Crystal  Space group  Functional  Result
Rh$_2$CrMo  I4/mmm  r²SCAN  energy above the convex hull 80 meV atom⁻¹; atomization energy per atom 5.11 eV atom⁻¹; density of states at the Fermi level 0.88 per eV per atom; γ$_{band}$ 8.28 mJ/(mol K²); density 10.54 g/cm3
Th3P4-type Nd$_3$Se$_4$  -  r²SCAN+rVV10  energy above the convex hull 29 meV atom⁻¹; density of states at the Fermi level 0.70 per eV per atom; γ$_{band}$ 11.48 mJ/(mol K²); density 7.07 g/cm3